DFT results

According to r2SCAN+U, MnInTeO6 in Pc has a cell volume (Z = 2) of 208.8 Å³ and a volume per atom of 11.60 Å³.